compound & symmetry & case & method & remark & result \\
\hline
Cu$_{2}$ZnGeTe$_{2}$S$_{2}$ & C2 & - & HSE06 + SOC & - & undoped Seebeck coefficient (600 K) -378 μV/K; undoped Seebeck coefficient (900 K) -237 μV/K \\
Ca$_{4}$PtO$_{6}$ & R-3c & positive charge carriers (holes) & HSE06 + SOC & The holes are so heavy that they may hop rather than move in bands, which the calculation assumes & Seebeck coefficient at 600 K (doping 1e+18 per cm³) 811 μV/K; Seebeck coefficient at 600 K (doping 1e+19 per cm³) 613 μV/K; Seebeck coefficient at 600 K (doping 1e+20 per cm³) 414 μV/K; Seebeck coefficient at 600 K (doping 1e+21 per cm³) 213 μV/K \\
AgAlTe$_{2}$(110) [I-42d] on top of CdSe(110) [F-43m] & - & - & r2SCAN+rVV10 & - & work of separation 0.87 J/m²; shortest distance across 2.42 Å; interface dipole 0.00 eV \\
Cu$_{2}$HgSiTe$_{3}$S & Cm & - & r2SCAN+rVV10 & - & lattice thermal conductivity along a at 300 K by the Boltzmann equation in r2SCAN 1.47 W/(m K); lattice thermal conductivity along b at 300 K by the Boltzmann equation in r2SCAN 1.37 W/(m K); lattice thermal conductivity along c at 300 K by the Boltzmann equation in r2SCAN 1.22 W/(m K); free path beyond which half of the heat is carried at 300 K by the Boltzmann equation in r2SCAN 27.5 nm; mean lattice thermal conductivity with one isotope of each element at 300 K by the Boltzmann equation in r2SCAN 1.30 W/(m K); share of the heat-carrying phonons' scattering that is by four-phonon collisions at 300 K by the Boltzmann equation in r2SCAN 21.1 % \\
Ag$_{2}$HgSiSe$_{3}$S & Cm & - & DFT-HSE06 & - & calculated band gap 1.22 eV \\
GeAs$_{4}$Te$_{7}$ & P-3m1 & - & vdW-DF3-opt2 & - & energy of formation -0.02 eV/atom \\
Ti$_{3}$NiO & Cmcm & - & DFT-r2SCAN & - & elastic constant (C44) 75.6 GPa; elastic constant (C55) 104 GPa; elastic constant (C66) 92.5 GPa \\
Ruddlesden-Popper Ba2ZrO4 & I4/mmm & - & DFT-r2SCAN & - & band edge's slope at 300 K (valence edge at a fixed lattice) 0.35 meV/K; band edge's zero point shift (valence edge at a fixed lattice) 286 meV; band edge's shift at 300 K (valence edge at a fixed lattice) 337 meV \\
Sc$_{6}$Cu$_{2}$Zn & Immm & - & DFT-r2SCAN & - & interband ε2 (0.5 eV) 80; interband ε2 (0.75 eV) 56; interband ε2 (1 eV) 39; interband ε2 (1.25 eV) 33; interband ε2 (1.5 eV) 24; interband ε2 (2 eV) 14 \\
alpha-BaCu$_{2}$Se$_{2}$ & - & - & DFT-r2SCAN & - & field gradient Vzz (Ba) -5.18 ×10²¹ V/m²; field gradient's asymmetry (Ba) 0.03; quadrupole coupling size (Ba) 29.6 MHz; highest NQR line (Ba) 14.8 MHz \\
Pt$_{5}$AuZn$_{4}$ & P4/mmm & - & DFT-r2SCAN & - & permittivity at 633 nm (ε1) -6.9; permittivity at 633 nm (ε2) 16 \\
BaCuBi & I41md & (110) surface, 6.6 Å film & DFT (LDA) & - & surface electron affinity 2.70 eV \\
Lu15ScO24 & C2 & - & DFT-r2SCAN & - & strongest infrared line 285 cm-1; strongest infrared line's intensity 4073 km/mol; total infrared intensity 30204 km/mol; highest polar longitudinal frequency 631 cm-1 \\
RbNaZn2P2 & P-3m1 & Rb vacancy & DD-RSH-CAM & - & transition level above valence band (0/-1) 0.04 eV; transition level below conduction band (0/-1) 1.77 eV \\
Ag3Cu3P2S8 & P1 & at 300 K & DFT-r2SCAN & - & frequency below which heat is carried (50%) 25 cm-1; frequency below which heat is carried (90%) 76 cm-1 \\
Zn$_{2}$Te$_{2}$O$_{7}$ & P1 & - & DFT-r2SCAN & - & nearest neighbours (Te–O) 1.82 Å; nearest neighbours (Zn–O) 1.90 Å \\